| Compound | Space group | System | Theory | Remark | Result |
|---|---|---|---|---|---|
| BeCdSe2 | Pmc21 | (010) surface, 13.9 Å film | HSE12s | - | theoretical energy band gap 2.72 eV |
| La5PtAg2 intermetallic | Pbam | - | r2SCAN | - | Fermi-level density of states g(EF) in the presence of SOC 1.11 per eV per atom |
| Ho3Ir2Ge3 | Cmcm | - | r2SCAN | - | C11 219 GPa; C12 79.7 GPa; C13 91.8 GPa; C22 197 GPa; C23 75.3 GPa; C33 183 GPa |
| CSSeTa2 | P3m1 | - | r2SCAN+rVV10 | - | bare conduction-electron plasma energy Ep 3.47 eV; smallest eigenvalue of the unscreened plasma frequency tensor 0.77 eV; lowest plasmon energy 7.39 eV; solar absorptance αs (opaque) 51 %; light transmittance τv of a 10 nm layer 52 %; energy width ΔE of the hyperbolic window 0.69 eV |
| cadmium mercury tin telluride CdHg2SnTe4 | I-4 | - | CAM-B3LYP | - | mean atomic volume 38.4 Å3/atom |
| Gd2MoO6 | C2/c | (100) surface, ending in O over O and Gd, from the bulk band edges | HSE06 | - | surface ionization potential 6.74 eV |
| CsNaAu2 intermetallic | Pnma | - | r2SCAN | - | formation energy from the elements -0.33 eV atom⁻¹ |
| Ga2O8SbTa | Cmmm | - | HSE06 | - | formation energy from the elements -2.08 eV atom⁻¹ |
| Ca3Ag2Sn2P4 | P-3m1 | - | r2SCAN+rVV10 | - | theoretical band gap in the presence of spin-orbit coupling 0.00 eV |
| barium magnesium cadmium antimonide Ba2MgCd3Sb4 | C222 | - | HSE06 | - | arithmetic mean of the Voigt and Reuss shear moduli 14.45 GPa; polycrystalline Young's modulus (Hill) 38.40 GPa; highest Γ-point phonon frequency of the simulation cell 227.2 cm-1; BaMg2Sb2–BaCd2Sb2 mixing energy (I4/mmm endmembers as reference) -4.653 meV atom⁻¹; Voigt-Reuss-Hill Poisson ratio ν_VRH 0.329; polycrystalline P-wave velocity 3.069 km/s |
| La4SSbSe2 | Imma | - | r2SCAN+rVV10 | - | La–S nearest-neighbor distance 3.01 Å; La–Se nearest-neighbor distance 3.02 Å; La–Sb nearest-neighbor distance 3.14 Å |
| rubidium palladium hydride Rb3PdH5 | P4/mbm | negative charge carriers (e⁻) | HSE06 + spin-orbit coupling | - | peak τ-scaled power factor σS²/τ at 300 K 21 ×10¹⁰ W/(m K² s); peak τ-scaled power factor σS²/τ at 600 K 41 ×10¹⁰ W/(m K² s); peak τ-scaled power factor σS²/τ at 900 K 48 ×10¹⁰ W/(m K² s) |
| strontium mercury fluoride SrHg3F8 | Pm-3m | - | LDA | - | arithmetic mean of the Voigt and Reuss shear moduli 26.32 GPa; polycrystalline Young's modulus (Hill) 73.52 GPa; highest Γ-point phonon frequency of the simulation cell 395.2 cm-1; Voigt-Reuss-Hill Poisson ratio ν_VRH 0.397; polycrystalline P-wave velocity 4.281 km/s; polycrystalline transverse sound velocity 1.772 km/s |
| LuFe6Ga6 intermetallic | Immm | - | r2SCAN | - | magnetization M 1.00 Bohr magnetons per atom |
| potassium silver phosphide K2AgP | Cmcm | - | r2SCAN+rVV10 | without LO-TO splitting | highest phonon wavenumber at q = 0 (without LO–TO splitting) 301 cm-1 |
| calcium vanadium oxide Ca5VO6 | C2/m | N dopant on an O site (N_O) (site 1 of 2), 1 in 24 | HSE06 | not the ground state | ΔE_sub 4.01 eV |